compound & symmetry & system & theory & solution energy of In [eV] & dissolution energy of indium at saturation [eV] & ΔV per In atom [Å3] \\
\hline
Co$_{8}$Pd & #139 & dilute In impurity & r2SCAN meta-GGA & 0.61 & 2.53 & 3.0 \\